Calculated properties

P2S7 [P21/c] by r2SCAN+rVV10 shifted to the HSE06 gap → refractive index (589 nm, 18° from c) 2.36, RI at 589 nm (along b) 2.36, n (λ = 589 nm, E at 21° to a) 2.72
antifluorite Li₂O by r2SCAN → strongest infrared line wavenumber 459 cm-1, infrared intensity IIR of the strongest IR-active phonon 1273 km/mol, total IR intensity 1273 km/mol, frequency of the highest polar LO mode 734 cm-1